Computed values

| formula | symmetry | theory | remark | result |
|---|---|---|---|---|
| orthorhombic GaInCa₂O₅ | Cmc2₁ | DFT-r2SCAN | signs depend on the cell's orientation | electro-optic tensor element r23 1.72 pm/V; electro-optic tensor element r42 1.71 pm/V; electro-optic tensor element r51 -0.52 pm/V; electro-optic tensor element r13 -0.43 pm/V; electro-optic tensor element r33 -0.43 pm/V |
| cubic ordered In₀.₈₇₅Ga₀.₁₂₅P | F-43m | r²SCAN and r²SCAN+rVV10 | signs depend on the cell's orientation | electro-optic tensor element r41 2.16 pm/V |